Computed values

Within r²SCAN, BiAlO3 (space group Pcca) (T = 600 K) is found to have a median speed of heat-carrying phonons along the highest-κ direction of 2.0 km s⁻¹ and a median phonon scattering time for heat-carrying modes in the direction of best heat conduction of 2.7 ps.
V2Te2O7F2 (space group P-1) (T = 300 K) was studied in r²SCAN+U+rVV10, where its median group velocity of heat-carrying phonons along the direction of lowest thermal conductivity equals 1.4 km s⁻¹ and its median lifetime of heat-carrying phonons along the direction of lowest thermal conductivity equals 5.6 ps.
BaMg2Si2O7 (space group C2/c) (T = 300 K) was studied in r²SCAN, where its median group velocity of heat-carrying phonons equals 2.9 km s⁻¹.
Within r²SCAN+rVV10, PdGeS3 (space group C2/m) (T = 300 K) is found to have a median speed of heat-carrying phonons along the highest-κ direction of 2.8 km s⁻¹ and a median phonon scattering time for heat-carrying modes in the direction of best heat conduction of 22 ps.
Within r²SCAN+rVV10, CsMgCl3 (space group P63/mmc) (at 300 K) is found to have a median group velocity of heat-carrying phonons along the direction of lowest thermal conductivity of 1.4 km s⁻¹ and a median lifetime of heat-carrying phonons along the direction of lowest thermal conductivity of 5.8 ps.
Within r²SCAN+rVV10, α-BeCl2 (space group Ibam) (at 300 K) is found to have a median speed of heat-carrying phonons along the highest-κ direction of 4.6 km s⁻¹ and a median phonon scattering time for heat-carrying modes in the direction of best heat conduction of 2.4 ps.
KV5S8 (space group Cm) (T = 600 K) was studied in r²SCAN, where its median group velocity of heat-carrying phonons along the direction of lowest thermal conductivity equals 2.1 km s⁻¹ and its median lifetime of heat-carrying phonons along the direction of lowest thermal conductivity equals 7.8 ps.
melilite-type K2CoV2O7 (T = 300 K) was studied in r²SCAN+U, where its median group velocity of heat-carrying phonons equals 2.2 km s⁻¹.